According to r2SCAN+rVV10, HfSe$_{5}$ (Cmcm) has a unit-cell volume of 623.8 Å³, a number of atoms in the cell of 24 and a volume per atom of 25.99 Å³.

According to DFT-PBEsol, VW$_{2}$Si$_{6}$ (C2/m) has a unit cell volume of 237.6 Å³ and a number of atoms in the cell of 18.

At the DFT (LDA) level, CuCoAlIr (P3m1) shows a cell volume V (Z = 1) of 48.98 Å³ and a volume per atom of 12.24 Å³.

According to PET-OMAD-S (machine-learned potential), rock-salt CaSe (Fm$\bar{3}$m) has a volume of the conventional unit cell of 202.0 Å³ and a number of atoms in the cell of 8.